First-principles data

Compound & Space group & Case & Theory & Calculated band-gap energy [eV] \\
\hline
Ba5PbI4 (barium lead iodide) & I4/m, No. 87 & - & HSE06 hybrid DFT & 0.0 \\
Mg3Y2O6 (magnesium yttrium oxide) & R3m, No. 160 & - & DFT-LDA & 2.1 \\
GaAlSTe2 & Cc, No. 9 & - & DFT (PBEsol) & 1.7 \\
gallium monoselenide & - & 2D form, double layer, interlayer rotation 180°, Se–Se eclipsed across the interface & rev-vdW-DF2 & 1.4 \\